{"compound": "Sc₂Ge₂TeF₁₃", "space_group": "P1̄, #2", "method": "r²SCAN+rVV10", "density [g/cm³]": 3.70, "energy above competing phases [meV/atom]": 68, "cohesive energy [eV/atom]": 4.85}
{"compound": "ScHS", "space_group": "P4₂mc, #105", "method": "r²SCAN", "density [g/cm³]": 3.46, "energy above competing phases [meV/atom]": 9, "cohesive energy [eV/atom]": 4.66}